Formula; Symmetry; Case; Functional; Result
orthorhombic Y2TiO5; Pnma; Y on Ti's site, in the growth that favours it most; r²SCAN with HSE06 band edges; defect formation enthalpy with the Fermi energy at midgap 1.13 eV
K2NiF4-type rubidium tetrachlorocadmate; -; -; r²SCAN and r²SCAN+rVV10; ωLO,max 293 1/cm
NaPd3InSn; P3m1; neutral vacant Pd site (VPd); DFT (r2SCAN); change in total cell magnetization due to one vacancy 0.00 μ_B
HfRh4Zn2Si; P4/mmm; -; hybrid DFT (HSE06); formation enthalpy -1.0 eV per atom
CdSiAs0.214P1.786; I-42d; random solid solution; hybrid DFT (HSE06); calculated E_gap with SO coupling 1.94 eV
CaIrSn2; Cmcm; -; DFT (r2SCAN); "plasma frequency 4.0 eV; root-mean-square Fermi velocity 0.63 ×10⁶ m/s; D(EF) including both spins 0.34 per eV per atom; total e–ph coupling constant 0.31; transport EPC parameter 0.30; median phonon energy weighted by α_tr²F(ω)/ω 13 meV"
BiMg2O4; Fd-3m; -; DFT (r2SCAN); "mean on-site interatomic force constant (IFC) for Bi 336 N/m; mean on-site interatomic force constant (IFC) for Mg 157 N/m; mean on-site interatomic force constant (IFC) for O 150 N/m"
HgCd7Te8; F-43m; neutral vacant Cd site (VCd), Wyckoff position 24g (0.0, 0.25, 0.25), Cd-rich limit; r²SCAN+rVV10; energy of formation 2.6 eV